DFT results

Compound  Space group  Theory  Unit cell volume (hexagonal axes, Z = 3) [Å³]
Ba2LaTaO6  R-3  r²SCAN-L  485.7